Simulation summary

- triclinic copper gallium aluminum selenide Cu4Ga3AlSe8 (space group P1): GW (G0W0 from r²SCAN) quasiparticle weight at the valence band maximum 0.71, quasi-particle pole strength at the conduction band bottom 0.78
- orthorhombic titanium tin oxide TiSn7O16 (space group Immm): GW (G0W0 from r²SCAN) quasiparticle weight at the valence band maximum 0.76, quasi-particle pole strength at the conduction band bottom 0.83, theoretical E_gap with SO coupling 3.74 eV
- tetragonal LaOF (space group P4/nmm): GW (G0W0 from r²SCAN) quasiparticle weight at the valence band maximum 0.77, quasi-particle pole strength at the conduction band bottom 0.82
- orthorhombic Cu2HgSiSe2S2 (space group Fmm2): GW (G0W0 from r²SCAN) quasiparticle weight at the valence band maximum 0.69, quasi-particle pole strength at the conduction band bottom 0.75